Electrons in In2AlSb3 (space group I-4m2) was studied in r2SCAN + spin-orbit coupling (remark: The undoped crystal's own electrons and holes change the coefficient by 10 μV/K or more up to 10¹⁸ per cm³ at 900 K, and the second set's often at heavier doping and lower temperature too. Those values hang on the gap, and on giving electrons and holes the same relaxation time. r2SCAN usually makes a gap too narrow. HSE06 gives these bands a gap of 0.70 eV), where its peak thermoelectric power factor per relaxation time at 300 K equals 13 ×10¹⁰ W/(m K² s), its peak thermoelectric power factor per relaxation time at 600 K equals 33 ×10¹⁰ W/(m K² s) and its peak thermoelectric power factor per relaxation time at 900 K equals 62 ×10¹⁰ W/(m K² s).
Positive charge carriers (holes) in matlockite-type CaHBr was studied in r2SCAN + spin-orbit coupling, where its maximum S²σ/τ at 300 K for abs(S) ≥ 100 μV/K equals 5.9 ×10¹⁰ W/(m K² s).
Electrons in KCa4(BO3)3 (space group Ama2) was studied in HSE06 + spin-orbit coupling, where its peak thermoelectric power factor per relaxation time at 300 K equals 3.0 ×10¹⁰ W/(m K² s), its peak thermoelectric power factor per relaxation time at 600 K equals 8.7 ×10¹⁰ W/(m K² s) and its peak thermoelectric power factor per relaxation time at 900 K equals 16 ×10¹⁰ W/(m K² s).
Holes in kieserite-type MgSeO4·H2O (space group C2/c) was studied in r2SCAN + spin-orbit coupling, where its peak thermoelectric power factor per relaxation time at 300 K equals 7.0 ×10¹⁰ W/(m K² s), its peak thermoelectric power factor per relaxation time at 600 K equals 14 ×10¹⁰ W/(m K² s) and its peak thermoelectric power factor per relaxation time at 900 K equals 17 ×10¹⁰ W/(m K² s).
Within r2SCAN + spin-orbit coupling, positive charge carriers (holes) in tetragonal Ag3 Cu1 In4 Te8 (space group P-4) (remark: The undoped crystal's own electrons and holes change the coefficient by 10 μV/K or more up to 10¹⁸ per cm³ at 600 K and up to 10¹⁹ at 900 K, and the second set's often at heavier doping and lower temperature too. Those values, of which some even have their sign reversed, hang on the gap, and on giving electrons and holes the same relaxation time. r2SCAN usually makes a gap too narrow. HSE06 gives these bands a gap of 0.77 eV) is found to have a peak thermoelectric power factor per relaxation time at 300 K of 5.2 ×10¹⁰ W/(m K² s), a peak thermoelectric power factor per relaxation time at 600 K of 14 ×10¹⁰ W/(m K² s) and a peak thermoelectric power factor per relaxation time at 900 K of 23 ×10¹⁰ W/(m K² s).
Holes in LaY2TaO7 (space group Cmcm) was studied in HSE06 + spin-orbit coupling, where its peak thermoelectric power factor per relaxation time at 300 K equals 6.5 ×10¹⁰ W/(m K² s), its peak thermoelectric power factor per relaxation time at 600 K equals 17 ×10¹⁰ W/(m K² s) and its peak thermoelectric power factor per relaxation time at 900 K equals 23 ×10¹⁰ W/(m K² s).
Conduction electrons in monoclinic O9 Pb3 Ti2 Zr1 (space group Cm) was studied in HSE06 + spin-orbit coupling, where its peak thermoelectric power factor per relaxation time at 300 K equals 14 ×10¹⁰ W/(m K² s), its peak thermoelectric power factor per relaxation time at 600 K equals 32 ×10¹⁰ W/(m K² s) and its peak thermoelectric power factor per relaxation time at 900 K equals 47 ×10¹⁰ W/(m K² s).
Within r2SCAN + spin-orbit coupling, electrons in Cu2SnO3 (space group Imm2) (remark: The undoped crystal's own electrons and holes change the coefficient by 10 μV/K or more up to 10²¹ per cm³ at 300 K, up to 10²¹ at 600 K and up to 10²¹ at 900 K, and the second set's often at heavier doping and lower temperature too. Those values hang on the overlap, and on giving electrons and holes the same relaxation time. r2SCAN can close a real gap. HSE06 gives these bands no gap) is found to have a peak thermoelectric power factor per relaxation time at 300 K of 5.8 ×10¹⁰ W/(m K² s), a peak thermoelectric power factor per relaxation time at 600 K of 11 ×10¹⁰ W/(m K² s) and a peak thermoelectric power factor per relaxation time at 900 K of 13 ×10¹⁰ W/(m K² s).
Within r2SCAN + spin-orbit coupling, conduction electrons in rock-salt KCl (space group Fm-3m) is found to have a peak thermoelectric power factor per relaxation time at 300 K of 2.8 ×10¹⁰ W/(m K² s), a peak thermoelectric power factor per relaxation time at 600 K of 7.7 ×10¹⁰ W/(m K² s) and a peak thermoelectric power factor per relaxation time at 900 K of 14 ×10¹⁰ W/(m K² s).
Positive charge carriers (holes) in trigonal Ag3 O1 (space group P-31m) was studied in HSE06 + spin-orbit coupling, where its peak thermoelectric power factor per relaxation time at 300 K equals 11 ×10¹⁰ W/(m K² s), its peak thermoelectric power factor per relaxation time at 600 K equals 29 ×10¹⁰ W/(m K² s) and its peak thermoelectric power factor per relaxation time at 900 K equals 42 ×10¹⁰ W/(m K² s).
Conduction electrons in rhombohedral Ge1 P2 Se6 (space group R3) was studied in r2SCAN + spin-orbit coupling (remark: The undoped crystal's own electrons and holes change the coefficient by 10 μV/K or more up to 10¹⁸ per cm³ at 600 K and up to 10¹⁹ at 900 K, and the second set's often at heavier doping and lower temperature too. Those values hang on the gap, and on giving electrons and holes the same relaxation time. r2SCAN usually makes a gap too narrow. HSE06 gives these bands a gap of 1.01 eV), where its maximum S²σ/τ at 300 K for abs(S) ≥ 100 μV/K equals 1.8 ×10¹⁰ W/(m K² s).
Conduction electrons in trigonal As2 Ca1 Cd2 (space group P-3m1) was studied in HSE06 + spin-orbit coupling, where its maximum S²σ/τ at 300 K for abs(S) ≥ 100 μV/K equals 1.2 ×10¹⁰ W/(m K² s) and its maximum S²σ/τ at 600 K for abs(S) ≥ 100 μV/K equals 6.1 ×10¹⁰ W/(m K² s).
Electrons in CdAlCl4 (space group P-1) was studied in r2SCAN + spin-orbit coupling, where its peak thermoelectric power factor per relaxation time at 300 K equals 3.6 ×10¹⁰ W/(m K² s), its peak thermoelectric power factor per relaxation time at 600 K equals 8.2 ×10¹⁰ W/(m K² s) and its peak thermoelectric power factor per relaxation time at 900 K equals 11 ×10¹⁰ W/(m K² s).
Positive charge carriers (holes) in orthorhombic Cu2 O3 Si1 (space group Cmc2_1) was studied in r2SCAN + spin-orbit coupling, where its peak thermoelectric power factor per relaxation time at 300 K equals 16 ×10¹⁰ W/(m K² s), its peak thermoelectric power factor per relaxation time at 600 K equals 38 ×10¹⁰ W/(m K² s) and its peak thermoelectric power factor per relaxation time at 900 K equals 52 ×10¹⁰ W/(m K² s).
Positive charge carriers (holes) in orthorhombic Mg1 Se2 Zn1 (space group Pmc2_1) was studied in r2SCAN + spin-orbit coupling, where its peak thermoelectric power factor per relaxation time at 300 K equals 7.2 ×10¹⁰ W/(m K² s), its peak thermoelectric power factor per relaxation time at 600 K equals 19 ×10¹⁰ W/(m K² s) and its peak thermoelectric power factor per relaxation time at 900 K equals 35 ×10¹⁰ W/(m K² s).
Within HSE06 + spin-orbit coupling, conduction electrons in trigonal As2 Mg2 Sr1 (space group P-3m1) is found to have a peak thermoelectric power factor per relaxation time at 300 K of 17 ×10¹⁰ W/(m K² s), a peak thermoelectric power factor per relaxation time at 600 K of 44 ×10¹⁰ W/(m K² s) and a peak thermoelectric power factor per relaxation time at 900 K of 72 ×10¹⁰ W/(m K² s).
Within HSE06 + spin-orbit coupling, positive charge carriers (holes) in monoclinic Bi1 Cs1 O2 (space group C2/c) is found to have a peak thermoelectric power factor per relaxation time at 300 K of 12 ×10¹⁰ W/(m K² s), a peak thermoelectric power factor per relaxation time at 600 K of 24 ×10¹⁰ W/(m K² s) and a peak thermoelectric power factor per relaxation time at 900 K of 30 ×10¹⁰ W/(m K² s).
Positive charge carriers (holes) in cubic Bi1 Cs2 F6 Tl1 (space group Fm-3m) was studied in r2SCAN + spin-orbit coupling, where its peak thermoelectric power factor per relaxation time at 300 K equals 2.5 ×10¹⁰ W/(m K² s), its peak thermoelectric power factor per relaxation time at 600 K equals 6.9 ×10¹⁰ W/(m K² s) and its peak thermoelectric power factor per relaxation time at 900 K equals 12 ×10¹⁰ W/(m K² s).
Electrons in LaBi (space group Fm-3m) was studied in r2SCAN + spin-orbit coupling (remark: The undoped crystal's own electrons and holes change the coefficient by 10 μV/K or more up to 10²⁰ per cm³ at 300 K, up to 10²¹ at 600 K and up to 10²¹ at 900 K, and the second set's often at heavier doping and lower temperature too. Those values hang on the overlap, and on giving electrons and holes the same relaxation time. r2SCAN can close a real gap. HSE06 gives these bands no gap), where its peak thermoelectric power factor per relaxation time at 300 K equals 2.4 ×10¹⁰ W/(m K² s), its peak thermoelectric power factor per relaxation time at 600 K equals 9.4 ×10¹⁰ W/(m K² s) and its peak thermoelectric power factor per relaxation time at 900 K equals 19 ×10¹⁰ W/(m K² s).
Holes in Ba2CaS3 (space group P-3m1) was studied in r2SCAN + spin-orbit coupling, where its peak thermoelectric power factor per relaxation time at 300 K equals 12 ×10¹⁰ W/(m K² s), its peak thermoelectric power factor per relaxation time at 600 K equals 34 ×10¹⁰ W/(m K² s) and its peak thermoelectric power factor per relaxation time at 900 K equals 48 ×10¹⁰ W/(m K² s).
Within r2SCAN + spin-orbit coupling, electrons in MgSnAsP (space group I212121) is found to have a maximum S²σ/τ at 300 K for abs(S) ≥ 100 μV/K of 1.4 ×10¹⁰ W/(m K² s).
Positive charge carriers (holes) in tetragonal Hg1 Mg1 Te2 (space group I-42d) was studied in r2SCAN + spin-orbit coupling, where its peak thermoelectric power factor per relaxation time at 300 K equals 6.5 ×10¹⁰ W/(m K² s), its peak thermoelectric power factor per relaxation time at 600 K equals 19 ×10¹⁰ W/(m K² s) and its peak thermoelectric power factor per relaxation time at 900 K equals 34 ×10¹⁰ W/(m K² s).
Within r2SCAN + spin-orbit coupling, holes in SrAu2O4 (space group I41/a) is found to have a peak thermoelectric power factor per relaxation time at 300 K of 11 ×10¹⁰ W/(m K² s), a peak thermoelectric power factor per relaxation time at 600 K of 20 ×10¹⁰ W/(m K² s) and a peak thermoelectric power factor per relaxation time at 900 K of 24 ×10¹⁰ W/(m K² s).
Positive charge carriers (holes) in tetragonal Cu2 Mg1 Se4 Sn1 (space group P-42m) was studied in r2SCAN + spin-orbit coupling (remark: The undoped crystal's own electrons and holes change the coefficient by 10 μV/K or more up to 10²⁰ per cm³ at 300 K, up to 10²¹ at 600 K and up to 10²¹ at 900 K, and the second set's often at heavier doping and lower temperature too. Those values, of which some even have their sign reversed, hang on the overlap, and on giving electrons and holes the same relaxation time. r2SCAN can close a real gap. HSE06 gives these bands a gap of 0.40 eV), where its peak thermoelectric power factor per relaxation time at 300 K equals 14 ×10¹⁰ W/(m K² s), its peak thermoelectric power factor per relaxation time at 600 K equals 39 ×10¹⁰ W/(m K² s) and its peak thermoelectric power factor per relaxation time at 900 K equals 54 ×10¹⁰ W/(m K² s).